Computed values

* Lu2O2IBr [P21/m, monoclinic]: HSEsol cell volume V 298.2 Å³, number of formula units Z 2